trirutile-type Li2MoF6 in P42/mnm was studied in r2SCAN+U, where its formation energy equals -2.98 eV atom⁻¹.